Calculated properties

orthorhombic yttrium nickel germanide YNi$_{4}$Ge [Cmmm, orthorhombic]
functional: r²SCAN
unit cell volume (12 atoms): 164.7 Å³

HfPd2O6 [P-31m]
functional: MS2
unit cell volume: 99.73 Å³
number of formula units Z: 1

tetragonal Cu$_{2}$MnSiS$_{4}$ [I$\bar{4}$2m, tetragonal]
functional: HSE
unit cell volume (16 atoms): 301.2 Å³

rhombohedral lithium manganese tin bromide Li$_{2}$MnSnBr$_{6}$ [R3, rhombohedral]
functional: r2SCAN+U+rVV10
unit cell volume (hexagonal axes, 30 atoms): 788.7 Å³

hexagonal Hf$_{4}$SnC$_{2}$Sb [P$\bar{6}$m2, hexagonal]
functional: r²SCAN
unit cell volume: 138.6 Å³
number of atoms in the cell: 8

BaPdIn [C2/m]
functional: PET-OMat-S (machine-learned potential)
unit cell volume: 366.3 Å³
number of atoms in the cell: 12

rhombohedral Sn$_{4}$As$_{2}$Se [R$\bar{3}$m, rhombohedral]
functional: r2SCAN+rVV10
unit cell volume (hexagonal axes, 42 atoms): 1079 Å³
volume per atom: 25.69 Å³

orthorhombic cobalt molybdenum iodide CoMoI$_{5}$ [Ama2, orthorhombic]
functional: r2SCAN+U+rVV10
unit cell volume (28 atoms): 1102 Å³

LuCu2Si2 [I4/mmm]
functional: r²SCAN
unit cell volume (Z = 2): 150.3 Å³
volume per atom: 15.03 Å³

tetragonal PtFeCo$_{3}$Ni$_{3}$ intermetallic [P4mm, tetragonal]
functional: PET-OMat-S (machine-learned potential)
unit cell volume: 92.80 Å³
number of formula units Z: 1

monoclinic Ba$_{2}$Au$_{2}$Sn$_{15}$ intermetallic [C2/m, monoclinic]
functional: r²SCAN
unit cell volume (Z = 4): 2697 Å³
volume per atom: 35.49 Å³

trigonal beryllium zinc sulfide BeZnS$_{2}$ [P3m1, trigonal]
functional: GGA-PBEsol
unit cell volume (4 atoms): 66.57 Å³